{"compound": "hexagonal TaP", "space_group": "P-62m, no. 189", "method": "r2SCAN", "cell volume V (6 atoms) [Å³]": 107.1}